Q: What does MS0 give for TlAgMnSnBr6 [R3, #146]?
A: The cell volume (hexagonal axes, 30 atoms) is 943.4 Å³.

Task: estimate the DFT (r2SCAN) result for face-centered cubic Au.
Answer: unit-cell volume 71.20 Å³ and number of atoms in the cell 4

Task: estimate the DFT-PBE result for BeAl2P2S [P-6m2, #187].
Answer: unit cell volume 113.3 Å³, number of formula units Z 1 and volume per atom 18.88 Å³

Task: estimate the optB88-vdW result for CaRu2C2 [Fddd, #70].
Answer: unit cell volume (40 atoms) 550.8 Å³

Task: estimate the DFT (r2SCAN) result for La2Cu2Se5 [P4_2/m, #84].
Answer: unit-cell volume (18 atoms) 456.3 Å³ and volume per atom 25.35 Å³

Q: What does DFT (r2SCAN) give for BaSn2 [P6_3mc, #186]?
A: The unit cell volume is 453.7 Å³ and the number of formula units Z is 4.

Q: What does PET-MAD-S 1.6 (machine-learned potential) give for TaWGe [P3m1]?
A: The cell volume is 50.91 Å³, the number of formula units Z is 1 and the volume per atom is 16.97 Å³.

Task: estimate the DFT (r2SCAN) result for Ca4RhZr4Ge7O28 [P1, #1].
Answer: cell volume 594.9 Å³ and number of formula units Z 1

Q: What does hybrid DFT (HSE06) give for A15 Nb3Sn?
A: The volume of the conventional unit cell is 147.4 Å³, the number of formula units Z is 2 and the volume per atom is 18.43 Å³.

Task: estimate the DFT (r2SCAN) result for MnNi6Ge [Fm-3m, #225].
Answer: cell volume 354.6 Å³ and number of formula units Z 4

Q: What does r2SCAN+U give for Cs3CrF5 [P4/mmm, #123]?
A: The volume of the unit cell (9 atoms) is 229.6 Å³ and the volume per atom is 25.51 Å³.

Q: What does MACE-MPA-0 (machine-learned potential) give for Ag2Sb2MnSe6 [C2/m, #12]?
A: The conventional cell volume is 540.5 Å³ and the number of formula units Z is 2.

Task: estimate the DFT (r2SCAN) result for La2NiSi [R3m, #160].
Answer: unit cell volume (hexagonal axes) 338.9 Å³, number of formula units Z 3 and volume per atom 28.24 Å³

Q: What does DFT (r2SCAN) give for Ca3BiO [Pm-3m, #221]?
A: The unit cell volume is 113.9 Å³ and the number of atoms in the cell is 5.

Q: What does SevenNet-0 (machine-learned potential) give for PdNiCuSn [I-4m2, #119]?
A: The conventional cell volume is 116.5 Å³ and the number of formula units Z is 2.

Task: estimate the mBEEF result for MnPt4 [I4/m, #87] (remark: not the ground state).
Answer: unit cell volume (Z = 2) 145.7 Å³